First-principles data

Task: estimate the r2SCAN result for Sc5RhPd4 [P4/mmm].
Answer: volume of the conventional unit cell (10 atoms) 176.7 Å³

Task: estimate the r2SCAN+U result for Rb2GaNp3O12 [C2/m].
Answer: volume of the conventional unit cell 614.2 Å³ and number of atoms in the cell 36